Computed values

compound	space group	case	theory	result
Bi$_{5}$Nb$_{3}$O$_{15}$	#30	-	r2SCAN+rVV10	mean Bader charge (Bi) 1.97 e; mean Bader charge (Nb) 2.84 e; mean Bader charge (O) -1.22 e
SbSiTe3	R-3	temperature: 600, bands: hse06, carriers: holes, doping: 19	strained cells' levels (r2SCAN, without spin-orbit coupling)	holes' deformation potential 3.1 eV
La3Pt4Si4	Immm	-	r²SCAN	unscreened plasma energy of free electrons 3.65 eV; least unscreened plasma energy over polarisations 3.01 eV; lowest plasmon 13.98 eV; plasmonic quality −ε1/ε2 at 633 nm 0.12; sunlight absorbed by an opaque piece 47 %; daylight through a 10 nm film 44 %
LaMg$_{5}$Sb$_{9}$Se$_{9}$S$_{11}$	#1	-	HSE06	calculated band gap 2.06 eV